| Compound | Space group | Method | Remark | Result |
|---|---|---|---|---|
| Pu1 Rh9 Ta2 | P3̄m1, #164 | PBEsol+SOC | another spin order may be lower | total magnetic moment 2.89 μB/formula unit |
| O27 Pt1 Zn26 | I4/mmm, #139 | r²SCANh | - | magnetic moment per formula unit 0.00 μB |
| B2 C6 Ca1 | P6/mmm, #191 | r²SCAN+rVV10 | - | magnetic moment per formula unit 0.00 μB |
| wolframite-type MnMoO₄ | - | GGA-PBE | not the ground state | total magnetic moment per formula unit 5.00 μB |
| ScMoO3 | R3c | r²SCAN | - | total spin moment per formula unit 0.00 μB |
| TlInS2 | I4/mcm | HSE06+D3 | - | total spin moment 0.00 μB per formula unit |
| Gd2W2O9 | Pbcn | r²SCAN | - | net magnetic moment 0.00 μB/formula unit |
| O6 Ra1 Rh2 | P3̄1m, #162 | r²SCAN | - | total spin moment per formula unit 0.00 μB |
| Cs1 Cu1 H2 | Immm, #71 | r²SCAN | - | total magnetization 0.00 μB per formula unit |
| C2 Cu1 N2 S2 | P1̄, #2 | LDA+U | - | total magnetic moment per formula unit 0.00 μB |
| As1 Cs1 P1 Pa1 | R3̄m, #166 | r²SCAN | - | total magnetic moment per formula unit 0.00 μB |
| RuCoNi | P3m1 | LDA | another spin order may be lower | magnetic moment 1.81 μB/formula unit |
| Ag2 Ge1 Mn1 S4 | I4̄2m, #121 | GGA-PBE | not the ground state | magnetic moment per formula unit 5.00 μB |
| Ac1 N3 Zr2 | P6₃mc, #186 | r²SCAN | - | magnetic moment 0.00 μB/formula unit |
| Co2 Li1 Rh1 | P3m1, #156 | r²SCAN | the magnetic order is undecided | total magnetic moment 4.13 μB per formula unit |
| As5 Ga7 Se3 | P2₁3, #198 | r²SCAN+rVV10 | - | total magnetic moment per formula unit 0.00 μB |
| Co1 Ir1 V1 Zn1 | F4̄3m, #216 | r²SCAN | - | total spin moment per formula unit 0.00 μB |
| KCuO2 | Cmcm | r²SCAN+rVV10 | - | total magnetic moment 0.00 μB/formula unit |
| CdGaSbS | Pmn21 | r²SCAN+rVV10 | - | net magnetic moment 0.00 μB per formula unit |
| L10 TiGa | - | r²SCAN+rVV10 | - | magnetic moment per formula unit 0.00 μB |
| Cl6 Mn1 Pt1 | R3̄, #148 | TASK | - | net moment m per formula unit 0.00 Bohr magnetons |
| Br1 Ca1 Cl4 K1 | Pna2₁, #33 | HSEsol | - | magnetic moment per formula unit 0.00 μB |
| corundum-type Co₄Nb₂O₉ | - | HSE06+D3 | D3 may have made this false; in its own antiferromagnetic order | total spin moment per formula unit 0.00 μB |
| Ag1 Fe1 O6 Sr2 | R3̄, #148 | rev-vdW-DF2 | another spin order may be lower | total spin moment 3.47 μB/formula unit |
| La1 N1 O2 V1 | C2, #5 | r²SCAN | - | total magnetic moment 0.00 μB per formula unit |
| Cu2 O4 Y1 | C2/c, #15 | r²SCAN+U | - | magnetic moment 0.00 μB per formula unit |
| As23 Cd12 Co1 | P1, #1 | r²SCAN+rVV10 | - | net magnetic moment 0.00 μB/formula unit |
| Au1 I2 Li1 | C2/m, #12 | r²SCAN+rVV10 | - | total spin moment per formula unit 0.00 μB |
| Cu2Ag2Sn | P4/m | r²SCAN+rVV10 | - | total spin moment per formula unit 0.00 μB |
| Ca1 Hf4 O12 Sr3 | Pm, #6 | HSE06 | - | magnetic moment per formula unit 0.00 μB |
| CaNpNi8B2 | P6/mmm | r²SCAN | - | magnetic moment per formula unit 0.19 μB |
| Li2CaGeO4 | I-42m | HSEsol | - | net moment 0.00 μB/formula unit |